Computed values

r²SCAN run on GeCr3MnO7 (P63) finished: magnetic moment = 0.00 μB/formula unit
r²SCAN run on Hf1 Ir2 (Fm3̄m) finished: magnetic moment = 0.00 μB/formula unit
GGA-PBEsol run on B1 Sc3 Sn1 (Pm3̄m) finished: magnetic moment = 0.00 μB/formula unit
GGA-PBE run on O4 Sn1 V1 (I4₁md) (remark: other calculations of this phase find no net moment) finished: magnetic moment = 1.00 μB/formula unit
r²SCAN run on Mn6Ir2Au2Al (I4/mmm) finished: magnetic moment = 0.00 μB/formula unit
GGA-PBEsol run on Cr1 Fe4 Ir4 (I4/mmm) (remark: doubtful: two programs disagree under PBEsol; another spin order may be lower) finished: magnetic moment = 6.02 μB/formula unit
r²SCAN run on MnFe5Ge3 (P-31m) (remark: the magnetic order is undecided) finished: magnetic moment = 11.29 μB/formula unit
LDA run on Cd1 Mg1 O8 V4 (F4̄3m) (remark: another spin order may be lower) finished: magnetic moment = 1.98 μB/formula unit